Computed values

formula; symmetry; theory; result
Cl5K2Pt; P4/mmm, no. 123; HSEsol; unit cell volume (16 atoms) 459.5 Å³
F6Na2Te; P312, no. 149; SevenNet-l3i5 (machine-learned potential); "volume of the conventional unit cell (9 atoms) 143.3 Å³; volume per atom 15.93 Å³"
AuPtSn2Sr; P4/nmm, no. 129; PBEsol; unit cell volume (Z = 2) 235.1 Å³
Cu3InSb2; Cmcm, no. 63; PBEsol; volume of the conventional unit cell (24 atoms) 445.5 Å³
Ba2In7Sn; P-4m2, no. 115; r²SCAN; "volume of the unit cell 307.5 Å³; number of atoms in the cell 10"
Bi8PdRh2Zn; Pmmm, no. 47; PET-OMAD-S (machine-learned potential); unit cell volume (Z = 1) 306.6 Å³
ordered K0.5Na0.5Zn0.5Cd0.5Sb0.5As0.5; P3m1, no. 156; r²SCAN; "volume of the conventional unit cell (6 atoms) 165.1 Å³; volume per atom 27.52 Å³"
Heusler AlHfNi2; Fm-3m, no. 225; PBEsol; "unit cell volume 217.8 Å³; number of atoms in the cell 16"